Crystal, Space group, System, measured, Method, Remark, Result
Y6Te2Se, "C2/m, #12", -, -, r2SCAN+rVV10, -, average volume per atom 27.9 Å³/atom
copper magnesium vanadium oxide (Cu2MgV2O8), "P2_1/c, #14", -, -, r2SCAN, -, dNN(V–O) 1.66 angstrom; dNN(Cu–O) 1.89 angstrom; dNN(Mg–O) 2.04 angstrom
intermetallic Ti3Fe2Pd, "P4/mmm, #123", -, -, r2SCAN, -, bulk elastic modulus 141 GPa
enargite-type copper thiophosphate, -, electron transport, -, r2SCAN+SOC, -, thermopower at 300 K for a doping level of 1e+18 cm⁻³ -613 μV K⁻¹; thermopower at 300 K for a doping level of 1e+19 cm⁻³ -417 μV K⁻¹; thermopower at 300 K for a doping level of 1e+20 cm⁻³ -232 μV K⁻¹; thermopower at 300 K for a doping level of 1e+21 cm⁻³ -77 μV K⁻¹
Fe3Co, P4/mmm, -, -, r2SCAN, -, magnetization μ_0M (r2SCAN) 2.50 T
Sc3GaAlN5, I4mm, -, -, r2SCAN, -, minimum optical phonon frequency ω_min at the Γ point (imaginary modes negative) 57.45 cm⁻¹
intermetallic LaInSn6, "P4/mmm, #123", -, -, r2SCAN, -, bare Drude plasma energy 5.23 eV; lowest of the three principal unscreened plasma energies 5.02 eV; lowest plasmon energy ħω_pl 12.99 eV; −Re(ε)/Im(ε) at a wavelength of 633 nm 0.80; solar absorptance of an opaque sample 23 %; visible light transmittance of a 10 nm film 13 %
Ca2NiF6, P42/mnm, -, -, r2SCAN+U, -, energy above the convex hull 71 meV/atom; density 3.30 g cm⁻³
VFe2Ni, P4/mmm, -, -, r2SCAN, -, V local moment -1.70 μ_B; Fe local moment 2.45 μ_B; Ni local moment 0.13 μ_B
Ca5AgGa2, I4/mcm, -, -, r2SCAN, -, minimum Ga–Ga interatomic distance 2.67 angstrom; dNN(Ca–Ga) 3.12 angstrom; dNN(Ca–Ag) 3.38 angstrom
intermetallic HfIrPtCu, "Pmmm, #47", -, -, r2SCAN, -, electric field gradient asymmetry η at the hafnium nucleus 0.54; Vzz(Cu) -2.59 ×10²¹ V/m²; electric field gradient asymmetry η at the copper nucleus 0.32
cesium yttrium zirconium nitride (CsY3Zr5N9), "P3m1, #156", -, -, r2SCAN, -, ΔEf -1.78 eV/atom
titanium ruthenium oxide (TiRu3O8), "Immm, #71", at 600 K, -, r2SCAN, -, median mean free path of heat-carrying phonons 25 nm; median heat-carrier speed 3.9 km s⁻¹; median phonon scattering time for heat-carrying modes 5.1 ps
tetragonal V3B2(100)/olivine-type BeAl2O4(100) interface, -, -, -, r2SCAN+rVV10, this method failed a lab check: work of separation, work of separation W_sep 3.34 J/m^2
intermetallic Zn6Ga5Al, "C2/m, #12", -, -, r2SCAN, -, σ_abs/V for a small spherical nanoparticle in water at λ = 400–700 nm 4.1 μm²/μm³; σ_abs/V for a small spherical nanoparticle in water at λ = 700–1350 nm 2.1 μm²/μm³
intermetallic LaScPt2Sn2, "P-3m1, #164", -, -, r2SCAN, -, D(EF) with spin-orbit interaction 0.32 per eV per atom
Sr2RaPo3, "P-3m1, #164", -, -, r2SCAN+rVV10, -, mn* parallel to the (001) plane 0.37 m0; electron effective mass along c 0.36 m0
CaPt3O6, Cmmm, "C on O's site, site 8p at 0.21 0.37 0, in the growth that favours it most", -, r2SCAN with HSE06 band edges, further charges may be stable, formation energy with the Fermi level at midgap 4.76 eV
PaTl2I2Br4, "C2/m, #12", -, -, r2SCAN+rVV10, -, energy above the convex hull 16 meV/atom; cohesion energy 3.52 eV/atom; density 6.00 g cm⁻³; heat of formation with spin-orbit effects included -1.205 eV/atom
intermetallic CrNi2Pd, "P4/mmm, #123", -, -, r2SCAN, -, chromium 3d density of states at the Fermi energy per eV per chromium atom 1.15; nickel 3d density of states at the Fermi energy per eV per nickel atom 0.88; palladium 4d density of states at the Fermi energy per eV per palladium atom 0.41
zirconium platinum antimonide (Zr3Pt4Sb4), "I-42m, #121", -, -, r2SCAN, -, ratio of bulk modulus to shear modulus 2.33; longitudinal wave speed cL 4.40 km s⁻¹; transverse acoustic velocity 2.30 km s⁻¹; Debye-averaged speed of sound 2.57 km s⁻¹; Debye temperature 269 K; theoretical minimum κL 0.62 W/(m K)
potassium mercury tin selenide (K2HgSnSe4), "I-42m, #121", -, -, r2SCAN+rVV10, -, dNN(Sn–Se) 2.55 angstrom; dNN(Hg–Se) 2.72 angstrom; dNN(K–Se) 3.37 angstrom
Ti4Mg2CN, "P-3m1, #164", on the lattice of Mg2Zr4CN, -, LDA, -, DOS within ~0.2 eV of EF 0.936 states/eV per atom
Be (beryllium), "P6_3/mmc, #194", -, -, r2SCAN, -, "CIE 1976 lightness 75; a* value 0.00; CIELAB b* 0.00; CIE 1976 a,b chroma 0.00"
titanium niobium boride (TiNb2B2), "P4/mbm, #127", "(100)-oriented surface, 12.2 Å film", -, mBEEF, -, work function 3.60 eV
C15 V2Ta, "Fd-3m, #227", spin-orbit: if heavy, superconducting temperature = 3.6 K (C-15), "Eliashberg theory (on r2SCAN's linear response, with PBEsol's spin-orbit correction)", -, "Tc (isotropic Migdal–Eliashberg) 10.0 K; superconducting transition temperature from anisotropic Eliashberg theory in r2SCAN, including any correction for spin-orbit coupling 12.5 K; λep 0.89; logarithmic average phonon frequency ω_log in r2SCAN, including any spin-orbit correction 18.8 meV; r2SCAN electronic specific heat coefficient γ, including any spin-orbit correction 22.77 mJ/(mol K²); clean-limit London penetration depth (r2SCAN, with any spin-orbit correction) 91 nm"
hafnium titanium nitride (Hf4TiN4), "I4/m, #87", -, -, r2SCAN, -, density 12.13 g cm⁻³; energy relative to the most stable decomposition products 53 meV/atom; cohesion energy 7.19 eV/atom; density of states at the Fermi level 0.40 per eV per atom
intermetallic Ta2Nb3Pd, "Cmmm, #65", -, -, r2SCAN, -, ΔEf -0.08 eV/atom
Na2PaPo3, C2/m, -, -, r2SCAN+rVV10, -, energy above the convex hull 0.0 meV/atom; cohesion energy 3.63 eV/atom; density 7.25 g cm⁻³; heat of formation with spin-orbit effects included -0.810 eV/atom
Li2BeGeO4, I-4, -, -, r2SCAN shifted to the HSE06 gap, -, n∞ 1.68; electronic dielectric constant 2.83; index of refraction at 589 nm 1.70; long-wavelength birefringence 0.017; double refraction for 589 nm light 0.018; Abbe coefficient 62
Ca4P2Te, I-42d, -, -, r2SCAN+rVV10 and r2SCAN, -, hole polaron coupling constant (Froehlich alpha) 1.06; polaron binding energy for holes 35 meV; effective mass of the hole polaron 0.62 m0; effective LO phonon energy ħω_LO 33 meV
yttrium scandium boride (YScB4), "Immm, #71", -, -, SevenNet-0 (machine-learned potential), -, minimum optical phonon frequency ω_min at the Γ point (imaginary modes negative) 184.3 cm⁻¹